compound; space group; system; method; remark; result
orthorhombic Ni1 O4 U1; Imma; at 300 kelvin; r2SCAN+U; -; "lattice contribution to the thermal conductivity 6.8 W/m-K; lattice thermal conductivity without isotope scattering 6.8 W/m-K; lattice thermal conductivity of a polycrystal with 100 nm grains 5.0 W/m-K; lattice contribution to the thermal diffusivity 2.5 mm²/s; constant-volume heat capacity 2.74 MJ/(m³ K); specific-heat-weighted anharmonic phonon linewidth in percent of frequency 3.2"
rhombohedral Li16 N8 O1 Ta2; R-3; at 600 kelvin; r2SCAN; -; "lattice contribution to the thermal conductivity 2.8 W/m-K; lattice thermal conductivity without isotope scattering 2.8 W/m-K; lattice thermal conductivity of a polycrystal with 100 nm grains 2.5 W/m-K; lattice contribution to the thermal diffusivity 0.70 mm²/s; constant-volume heat capacity 3.94 MJ/(m³ K); specific-heat-weighted anharmonic phonon linewidth in percent of frequency 7.7"
orthorhombic Hg1 O3 Zn2; Fdd2; at 300 kelvin; r2SCAN; -; "lattice contribution to the thermal conductivity parallel to a 1.6 W/m-K; lattice thermal conductivity κl in the b direction 1.3 W/m-K; κ_lat (c axis) 1.7 W/m-K"
orthorhombic F11 Hf2 Y1; Ibam; at 300 kelvin; r2SCAN; -; "lattice contribution to the thermal conductivity 1.4 W/m-K; lattice thermal conductivity without isotope scattering 1.4 W/m-K; lattice thermal conductivity of a polycrystal with 100 nm grains 1.3 W/m-K; lattice contribution to the thermal diffusivity 0.58 mm²/s; constant-volume heat capacity 2.43 MJ/(m³ K); specific-heat-weighted anharmonic phonon linewidth in percent of frequency 6.9"
α-molybdenum monoboride; -; at 600 kelvin; r2SCAN; "metallic, and in good metals electrons carry most of the heat; by r2SCAN, their part is 55 W/(m K) at 300 K; the lattice part leaves out scattering by electrons, so may be too high"; "lattice contribution to the thermal conductivity parallel to a 23 W/m-K; lattice thermal conductivity κl in the b direction 23 W/m-K; κ_lat (c axis) 16 W/m-K"
tetragonal Ba1 P2 Si2; P4_2mc; at 600 kelvin; r2SCAN; -; "lattice contribution to the thermal conductivity parallel to a 1.6 W/m-K; lattice thermal conductivity κl in the b direction 1.6 W/m-K; κ_lat (c axis) 1.7 W/m-K"
Ba3AlN3; P63/m; at 600 K; r2SCAN; -; "lattice contribution to the thermal conductivity 1.3 W/m-K; lattice thermal conductivity without isotope scattering 1.3 W/m-K; lattice thermal conductivity of a polycrystal with 100 nm grains 1.1 W/m-K; lattice contribution to the thermal diffusivity 0.78 mm²/s; constant-volume heat capacity 1.70 MJ/(m³ K); specific-heat-weighted anharmonic phonon linewidth in percent of frequency 7.7"
hexagonal magnesium nitride; P6_3/mmc; at 600 kelvin; r2SCAN; -; "lattice contribution to the thermal conductivity parallel to a 5.0 W/m-K; lattice thermal conductivity κl in the b direction 5.0 W/m-K; κ_lat (c axis) 7.1 W/m-K"
triclinic In1 P1 S1 Se3; P1; at 600 kelvin; r2SCAN+rVV10; -; "lattice contribution to the thermal conductivity parallel to a 1.0 W/m-K; lattice thermal conductivity κl in the b direction 0.99 W/m-K; κ_lat (c axis) 1.1 W/m-K"
trigonal iron(III) chloride; P312; at 300 kelvin; r2SCAN+U+rVV10; -; "lattice contribution to the thermal conductivity 3.4 W/m-K; lattice thermal conductivity without isotope scattering 3.4 W/m-K; lattice thermal conductivity of a polycrystal with 100 nm grains 2.6 W/m-K; lattice contribution to the thermal diffusivity 2.1 mm²/s; constant-volume heat capacity 1.66 MJ/(m³ K); specific-heat-weighted anharmonic phonon linewidth in percent of frequency 2.9"
orthorhombic Dy1 I1 S1; Pmmn; at 600 kelvin; r2SCAN+rVV10; -; lattice contribution to the thermal conductivity parallel to a 1.5 W/m-K
MnV3O8; Cm; at 600 K; r2SCAN+U; -; "lattice contribution to the thermal conductivity parallel to a 2.5 W/m-K; lattice thermal conductivity κl in the b direction 3.2 W/m-K; κ_lat (c axis) 2.0 W/m-K"